We ran r²SCAN on intermetallic Zr3Au2Al (space group Fd-3m, #227) and found that its Re(ε) at 633 nm is -5.2 and its Im(ε) at 633 nm is 21.
We ran r²SCAN on intermetallic TiNb2Zn (space group P4/mmm, #123) and found that its Re(ε) at 633 nm is -0.26 and its Im(ε) at 633 nm is 25.
When intermetallic RhAg2Zn5 (space group I4/mmm, #139) is calculated with r²SCAN, the Re(ε) at 633 nm is -9.7 and the Im(ε) at 633 nm is 15.
We ran r2SCAN+U on strontium zinc iron oxide (Sr4ZnFe3O12) (space group Im-3m, #229) and found that its Re(ε) at 633 nm is 2.8 and its Im(ε) at 633 nm is 5.3.
We ran r²SCAN on intermetallic Nb3VRu2 (space group Cmmm, #65) and found that its Re(ε) at 633 nm is 1.4 and its Im(ε) at 633 nm is 39.
When Pd2AuGa4 (space group C2/m) is calculated with r²SCAN, the Re(ε) at 633 nm is -9.4 and the Im(ε) at 633 nm is 13.
We ran r²SCAN on intermetallic La8IrAl2 (space group C2/m, #12) and found that its Re(ε) at 633 nm is -5.5 and its Im(ε) at 633 nm is 25.
We ran r²SCAN on intermetallic LaCuAl2 (space group Cmcm, #63) and found that its Re(ε) at 633 nm is -0.24 and its Im(ε) at 633 nm is 17.